{"compound": "Y2GeTe7", "space_group": "Cmmm, orthorhombic", "method": "optB86b-vdW", "magnetic moment [μB/formula unit]": 0.00}
{"compound": "Ba2AgBSe4", "space_group": "I-42m, tetragonal", "method": "PBE", "magnetic moment [μB/formula unit]": 0.00}
{"compound": "UNpMoB6", "space_group": "Pbam, orthorhombic", "method": "r²SCAN", "magnetic moment [μB/formula unit]": 0.00}
{"compound": "Na3LuBr6", "space_group": "P21/c, monoclinic", "method": "PBE", "magnetic moment [μB/formula unit]": 0.00}
{"compound": "Cs3Tl2NpF9", "space_group": "P-3m1, trigonal", "method": "r2SCAN+U", "magnetic moment [μB/formula unit]": 3.0}
{"compound": "Os3Se8", "space_group": "R-3, rhombohedral", "method": "r²SCAN", "magnetic moment [μB/formula unit]": 0.00}
{"compound": "Fe6AlGe", "space_group": "P4/mmm, tetragonal", "method": "vdW-DF-cx+SOC", "magnetic moment [μB/formula unit]": 13.38}
{"compound": "V4Pt2C3", "space_group": "P-3m1, trigonal", "method": "r²SCAN", "magnetic moment [μB/formula unit]": 0.00}
{"compound": "CeInOSe2", "space_group": "P4/nmm", "method": "PBEsol", "magnetic moment [μB/formula unit]": 0.47}
{"compound": "CaEu2BN3", "space_group": "P4/mmm, tetragonal", "method": "r²SCAN", "magnetic moment [μB/formula unit]": 14.0}
{"compound": "double perovskite barium zinc tungstate", "method": "r²SCAN", "magnetic moment [μB/formula unit]": 0.00}
{"compound": "CrIn4", "space_group": "Im-3m, cubic", "method": "r²SCAN", "magnetic moment [μB/formula unit]": 0.00}
{"compound": "NaHg12", "space_group": "Im-3, cubic", "method": "r²SCAN", "magnetic moment [μB/formula unit]": 0.00}
{"compound": "LiLaPo2", "space_group": "P-3m1, trigonal", "method": "r2SCAN+rVV10", "magnetic moment [μB/formula unit]": 0.00}
{"compound": "Sc2ZrGa2", "space_group": "P4/mbm", "method": "r²SCAN", "magnetic moment [μB/formula unit]": 1.96}
{"compound": "K2Fe2O(AsO4)2", "space_group": "Pnma", "method": "r2SCAN+U", "magnetic moment [μB/formula unit]": 0.00}
{"compound": "Co8Mn7CrS16", "space_group": "P-4, tetragonal", "method": "r²SCAN", "magnetic moment [μB/formula unit]": 15.00}
{"compound": "ZnScGaO4", "space_group": "P4122, tetragonal", "method": "r2SCAN+rVV10", "magnetic moment [μB/formula unit]": 0.00}
{"compound": "AlGeSe3", "space_group": "R-3", "method": "rev-vdW-DF2", "magnetic moment [μB/formula unit]": 0.00}
{"compound": "Cu3Au-type Ni3Mn", "method": "LAK", "magnetic moment [μB/formula unit]": 5.75}
{"compound": "Mg3Al4C4Se", "space_group": "R-3m, rhombohedral", "method": "r²SCAN", "magnetic moment [μB/formula unit]": 0.00}
{"compound": "Li6Mg3Tl", "space_group": "P21/m", "method": "r²SCAN", "magnetic moment [μB/formula unit]": 0.00}
{"compound": "ScAlCO", "space_group": "P63mc, hexagonal", "method": "r2SCAN+D4", "magnetic moment [μB/formula unit]": 0.00}
{"compound": "MnInBr2F", "space_group": "P4/mmm, tetragonal", "method": "r2SCAN+U+rVV10", "magnetic moment [μB/formula unit]": 0.00}
{"compound": "TlMg5Cd2InSe8", "space_group": "P2/m, monoclinic", "method": "r²SCAN", "magnetic moment [μB/formula unit]": 0.00}
{"compound": "CaFe2Al2", "space_group": "I4/mmm, tetragonal", "method": "r²SCAN", "magnetic moment [μB/formula unit]": 0.00}
{"compound": "Sc3MoO6", "space_group": "R-3", "method": "r2SCAN+U", "magnetic moment [μB/formula unit]": 0.00}
{"compound": "LiCoTe", "space_group": "P4/nmm, tetragonal", "method": "r²SCAN", "magnetic moment [μB/formula unit]": 0.00}
{"compound": "Pt2Ni3", "space_group": "R-3m, rhombohedral", "method": "PBEsol", "remark": "other calculations of this phase find no net moment", "magnetic moment [μB/formula unit]": 2.59}
{"compound": "Na2MnCoAs2", "space_group": "P-4m2", "method": "r²SCAN", "remark": "another spin order may be lower", "magnetic moment [μB/formula unit]": 4.78}
{"compound": "Ni3Se2S", "space_group": "Cmcm, orthorhombic", "method": "r²SCAN", "magnetic moment [μB/formula unit]": 0.00}
{"compound": "Fe3Pd4Ni", "space_group": "I4/mmm, tetragonal", "method": "r²SCAN", "remark": "another spin order may be lower", "magnetic moment [μB/formula unit]": 11.82}